First-principles data

crystal  space group  method  remark  energy relative to the P3m1 order [meV/atom]
WSSe  P-3m1  LDA (VWN)  doubtful: it includes the strain energy of another functional's geometry  -0.093
Pb5Se4Te  P-3m1, No. 164  r2SCAN  doubtful: it includes the strain energy of another functional's geometry  -3.738